DFT results

Within r2SCAN+rVV10, C8H6N6O5 (P-1) is found to have a shear modulus of 4.8 GPa, a Young's modulus of 12.9 GPa, a Poisson ratio of 0.35, a density of 1.77 g/cm³, a hydrostatic bulk modulus of 13.0 GPa and a universal anisotropy index of 5.3. Within r2SCAN+U, TlHgUBr6 (P-31c) is found to have a mean Bader basin volume (Tl) of 34.8 Å³, a mean Bader basin volume (Hg) of 42.8 Å³, a mean Bader basin volume (U) of 18.9 Å³ and a mean Bader basin volume (Br) of 41.0 Å³. CuGa2AsSe2 (I-4m2) was studied in r2SCAN + SOC (remark: The undoped crystal's own electrons and holes change the coefficient by 10 μV/K or more up to 10¹⁸ per cm³ at 300 K, up to 10¹⁹ at 600 K and up to 10²⁰ at 900 K, and the second set's often at heavier doping and lower temperature too. Those values, of which some even have their sign reversed, hang on the gap, and on giving electrons and holes the same relaxation time. r2SCAN usually makes a gap too narrow. HSE06 gives these bands a gap of 0.82 eV), where its undoped conductivity over relaxation time (300 K) equals 0.049 ×10¹⁸ per Ω m s, its undoped conductivity over relaxation time (600 K) equals 0.57 ×10¹⁸ per Ω m s and its undoped conductivity over relaxation time (900 K) equals 1.6 ×10¹⁸ per Ω m s. CrCo2B4 (Immm) was studied in r2SCAN, where its volume equals 8 Å³/atom. CaYRh2 (Fm-3m) was studied in r2SCAN, where its permittivity at 633 nm (ε1) equals -5.7 and its permittivity at 633 nm (ε2) equals 9.2. Within r2SCAN+rVV10, face-centered cubic Ag (100)/orthorhombic Rb2PtS2 (011) (remark: this method failed a lab check: work of separation) is found to have a work of separation of 0.541 J/m². Cd3SnSe4 (I-42m) was studied in HSE06, where its lowest optical phonon at the zone centre (negative if imaginary) equals 38.20 cm⁻¹. glaserite-type K3HoV2O8 (0001) (terminated by half a plane of K over O, from the bulk band edges) was studied in HSE06 (remark: 4f levels left out), where its surface ionization energy equals 7.1 eV. Within r2SCAN+rVV10, NiFeTe (P-3m1) is found to have a nearest neighbours (Ni–Fe) of 2.45 Å and a nearest neighbours (Ni–Te) of 2.54 Å. Within HSE06, SnPbSi (P-3m1) (lattice fixed to that of SnGeSi) is found to have a density of states within about 0.2 eV of the Fermi level of 0.234 states/eV per atom. Si_Al in Al2SiO5 (Pnnm) (4g (0.13, 0.36, 0), in the defect's most favourable growth limit) was studied in r2SCAN with HSE06 band edges (remark: further charges may be stable), where its formation energy with Fermi level in mid gap equals 0.10 eV. Within r2SCAN+rVV10, the zinc-blende ZnTe (110)/cubic CuI (110) heterojunction (remark: not checked against measurements) is found to have a valence offset (film less substrate) of -0.40 eV and a conduction offset (film less substrate) of -0.35 eV. Interstitial H in PtS (P42/mmc) was studied in r2SCAN with HSE06 band edges, where its transition level above valence band (+1/0) equals 1.63 eV and its transition level below conduction band (+1/0) equals 0.02 eV. The Zn_In–Zn_In pair in c-In2O3 was studied in HSE06 (remark: the host may rearrange around Zn_In–Zn_In(+2)), where its net spin moment (charge +2) equals 2 μB. Within r2SCAN with HSE06 band edges, V_Ti in geikielite (MgTiO3) (at the allowed chemical potentials that minimize its formation energy) is found to have a formation energy with Fermi level at valence band top (charge -3) of 13.26 eV and a formation energy with Fermi level at valence band top (charge -4) of 16.00 eV. Within r2SCAN, La3Pd6Al2 (Im-3m) is found to have a magnetisation of 0.067 T and a spin polarisation at Fermi level of 21 %.